CsKPt4Se6 (R3m) | PET-MAD-S 1.6 (machine-learned potential) | cell volume V (hexagonal axes) 992.7 Å³ | number of formula units Z 3
Sn4Se7S (No. 160) | GGA-PBEsol | cell volume V (hexagonal axes) 936.6 Å³ | number of formula units Z 3 | volume per atom 26.02 Å³
alpha-germanium monotelluride | PET-OMat-S (machine-learned potential) | cell volume V (hexagonal axes) 170.1 Å³ | number of atoms in the cell 6
copper manganese zirconium selenide (Cu2MnZrSe4) (No. 42) | PET-OMat-S+D3(BJ) (machine-learned potential) | cell volume V (Z = 4) 733.0 Å³
Pb3Sn3STe5 (No. 47) | r²SCAN | cell volume V 388.7 Å³ | number of formula units Z 1
intermetallic AuAgIn3Sn (No. 25) | GAM | cell volume V (Z = 1) 165.2 Å³
Rb2Ni3S4 (Fmmm) | vdW-DF-cx | cell volume V 755.9 Å³ | number of atoms in the cell 36 | volume per atom 21.00 Å³
intermetallic Nb3Ir (No. 223) | r²SCAN+D4 | cell volume V (Z = 2) 135.7 Å³ | volume per atom 16.96 Å³
intermetallic Pt3Sn2 (No. 63) | r²SCAN | cell volume V 377.8 Å³ | number of formula units Z 4
intermetallic ZrTaRu (No. 107) | GGA-PBEsol | cell volume V (Z = 2) 103.7 Å³
potassium copper selenide (KCu8Se8) (No. 65) | r²SCAN | cell volume V (Z = 2) 739.5 Å³
titania (No. 154) | GGA-PBEsol | cell volume V 177.3 Å³ | number of formula units Z 3